tetragonal TaCo3 [I4/mmm, no. 139] was studied in DFT (PBEsol), where its DOS within ~0.4 eV of EF equals 1.207 states/eV per atom, its spin polarisation of the electronic states near the Fermi level equals -28.50 % and its largest atomic spin magnetic moment equals 0.902 Bohr magnetons.

Within OFR2, Ba3Fe2PbO9 [P-3m1] is found to have a DOS within ~0.4 eV of EF of 0.184 states/eV per atom, a spin polarisation of the electronic states near the Fermi level of 9.18 % and a largest atomic spin magnetic moment of 3.159 Bohr magnetons.

Within r2SCAN+SOC, orthorhombic CaZrNb2B8 [Immm, no. 71] is found to have a DOS within ~0.4 eV of EF of 0.154 states/eV per atom.

tetragonal MgSc2ZrO [P4/mmm, no. 123] was studied in HISS, where its DOS within ~0.4 eV of EF equals 0.505 states/eV per atom.

Within vdW-DF2, La_{Sr} (next to 5 Ga and 2 Ge) in orthorhombic Sr4Ga3Ge [Pmm2, no. 25] (1/16 substitution) is found to have a DOS within ~0.4 eV of EF of 0.767 states/eV per atom.

Sn5SSe5Te4 [P3m1] (+1% biaxial strain in the (0001) plane) was studied in DFT-LDA, where its DOS within ~0.4 eV of EF equals 0.316 states/eV per atom.

Neutral Vac_{Y} in tetragonal YRh4Si2 [P42/mnm, no. 136] (28-site supercell) was studied in r2SCAN meta-GGA, where its DOS within ~0.4 eV of EF equals 0.688 states/eV per atom.

orthorhombic Rh2CuSi [Immm, no. 71] was studied in rVV10, where its DOS within ~0.4 eV of EF equals 0.458 states/eV per atom.